r2SCAN with HSE06 band edges run on Zr3Pt on amorphous SiO2 (remark: a learned potential made the glass; doubtful) finished: Schottky barrier Φ_p = 5.556 eV
r2SCAN with hybrid band edges run on amorphous La0.9Si0.1O1.55 on 4H-SiC (remark: a learned potential made the glass) finished: valence-band edge of 4H-SiC above that of La0.9Si0.1O1.55 = 1.887 eV
r2SCAN with HSE06 band edges run on amorphous HfSiO4 with a crystalline Re3Ti overlayer, with 4.5 interfacial O atoms per nm² (remark: a learned potential made the glass; doubtful) finished: Schottky barrier Φ_p = 4.12 eV
r2SCAN with HSE06 band edges run on amorphous Al2O3 with a Ga3Ta overlayer (remark: a learned potential made the glass; doubtful) finished: Schottky barrier Φ_p = 4.428 eV
r2SCAN with HSE06 band edges run on amorphous ZrO2 with a crystalline TaWN2 overlayer, with 4.5 interfacial O atoms per nm² (remark: a learned potential made the glass; doubtful) finished: Schottky barrier Φ_p = 3.63 eV
r2SCAN with hybrid band edges run on amorphous Ba0.7B0.3O1.15–4H-SiC interface (remark: a learned potential made the glass) finished: valence-band edge of 4H-SiC above that of Ba0.7B0.3O1.15 = 1.908 eV
r2SCAN with HSE06 band edges run on In3Al on amorphous SiO2 (remark: a learned potential made the glass; doubtful) finished: Schottky barrier Φ_p = 5.29 eV
r2SCAN with HSE06 band edges run on amorphous Al2O3 with a crystalline Zr overlayer, with 2 interfacial O atoms per nm² (remark: a learned potential made the glass; doubtful) finished: Schottky barrier Φ_p = 4.754 eV
r2SCAN with HSE06 band edges run on crystalline WZn on amorphous Al2O3 with 2 O/nm² between them (remark: a learned potential made the glass; doubtful) finished: Schottky barrier Φ_p = 3.789 eV
r2SCAN with HSE06 band edges run on crystalline Ti3Nb on amorphous Al2O3 (remark: a learned potential made the glass; doubtful) finished: Schottky barrier Φ_p = 4.601 eV
r2SCAN with hybrid band edges run on amorphous Ta0.7Si0.3O2.01N0.22–GaN interface (remark: a learned potential made the glass) finished: valence-band edge of GaN above that of Ta0.7Si0.3O2.01N0.22 = 0.80 eV
r2SCAN+rVV10 with HSE06 band edges run on monolayer BiOCl on IrO2(110) (remark: the sheet didn't stay whole; this method failed a lab check: a barrier's change between two contacts, against spectra) finished: Schottky barrier Φ_p = 3.23 eV